Computed values

When a (0001)-oriented surface of SnTl₂As₂Se₆ (P3̄) is calculated with band alignment in G0W0 (on r²SCAN's bands), the surface IP (G0W0) is 5.55 eV and the E_vac − E_CBM (G0W0, most stable face) is 4.42 eV.